First-principles data

Task: estimate the r2SCAN+rVV10 result for In$_{12}$SnBi$_{7}$ (R$\bar{3}$).
Answer: energy of formation 0.04 eV per atom

Task: estimate the DFT (PBEsol) result for Cd$_{5}$S$_{2}$Se$_{3}$ (I4/mmm).
Answer: volume 21.4 Å³ per atom